Calculated properties

[r2SCAN] SrAl4S7 (Pmn21), at 600 K: lattice thermal conductivity κ_L in the a direction = 0.58 W/(m K), b-axis lattice thermal conductivity = 0.79 W/(m K), κ_ph ∥ c = 0.81 W/(m K)
[r2SCAN+D3(BJ)] ordered PtSe₁.₂Te₀.₈ (P3m1), ε_[112̄0] = +2.25%, uniaxial: mean atomic volume = 22.2 Å3/atom
[r2SCAN] ordered ZnSe₀.₇₅S₀.₂₅ (P4̄3m): average linear CTE at 100 K = 3.8 ppm/K, average linear CTE at 200 K = 7.0 ppm/K, average linear CTE at room temperature = 7.9 ppm/K, average linear CTE at 400 K = 8.3 ppm/K, average linear CTE at 500 K = 8.4 ppm/K, average linear CTE at 700 K = 8.6 ppm/K
[HSE06] InScAg₂S₄ (I4̄), +2.4% shear, axes [001] and [100]: theoretical direct band gap = 2.682 eV
[r2SCAN+rVV10 shifted to the HSE06 gap] C₈H₄Br₆ (P2₁/c): threshold energy for direct absorption of 1 per micrometer = 4.30 eV, theoretical absorption onset relative to the band gap = 0.20 eV, threshold energy for direct absorption of 10 per micrometer = 4.41 eV, 589 nm absorption coefficient due to k-conserving transitions = 0.00 per μm, theoretical maximum power conversion efficiency of a 0.5 μm thick solar cell from direct absorption = 0.0 %
[r2SCAN] VTi₂LiN₄ (I4̄m2): B_0 = 244 GPa
[HSE06] Cs4Hg3ZnIn2Al2Te12 (C2/c): theoretical smallest valence-to-conduction band separation at the same k-point = 2.00 eV
[r2SCAN+rVV10] neodymium diselenide (NdSe₂) (P2₁/c), for T = 300 K: lattice thermal conductivity κ_L of an individual 100 nm crystallite along the a axis = 1.8 W/(m K), intragrain lattice thermal conductivity along b for a grain size of 100 nm = 2.0 W/(m K), phonon thermal conductivity in the c direction inside one 100 nm grain = 1.8 W/(m K)